Crystal & Symmetry & Functional & Result \\
\hline
CsRbCO3 & C2/c & r2SCAN & r²SCAN bandgap excluding SOC 4.41 eV \\
Zr2ON2 & P1 & HSE06 & theoretical smallest valence-to-conduction band separation at the same k-point 2.87 eV; theoretical E_gap with SO coupling 2.76 eV \\
Mn2CuSi & P4/mmm & PBEsol & magnetic moment 1.20 Bohr magnetons per atom \\
NbCuAl & I4mm & r2SCAN & bare Drude plasma energy 4.64 eV; lowest unscreened intraband plasma energy over electric-field directions 2.57 eV; position of the lowest plasmon resonance 17.62 eV; solar-weighted absorptance of an optically thick sample 43 %; luminous transmittance T_lum for a 10 nm thin film 25 %; hyperbolic spectral bandwidth Δ(ħω) 0.09 eV \\